DFT results

When K2RuO2Cl4 in I4/mmm, No. 139 is calculated with MACE-MPA-0 (machine-learned potential), the unit cell volume is 503.5 Å³ and the number of formula units Z is 2.
When TiMg in R-3m, No. 166 is calculated with LDA, the unit cell volume (hexagonal axes, Z = 3) is 106.8 Å³.
When Zn2BiBr in R3m, No. 160 is calculated with LDA, the unit cell volume (hexagonal axes) is 347.8 Å³ and the number of formula units Z is 3.
When Cu7Al in R-3m, No. 166 is calculated with r2SCAN, the unit cell volume (hexagonal axes, Z = 3) is 285.4 Å³ and the volume per atom is 11.89 Å³.
We ran PET-MAD-S 1.6 (machine-learned potential) on InHClF in Pmmm, No. 47 and found that its unit cell volume (4 atoms) is 79.11 Å³.
When Nb5Pt3 in Fmmm is calculated with r2SCAN, the unit cell volume (64 atoms) is 1081 Å³.
When Na2CdGeSe2Te2 in Fmm2 is calculated with SevenNet-0 (machine-learned potential), the unit cell volume is 1066 Å³ and the number of formula units Z is 4.
We ran PET-OMat-S (machine-learned potential) on Hf3Zr2CN4 in I4mm, No. 107 and found that its unit cell volume (20 atoms) is 240.7 Å³.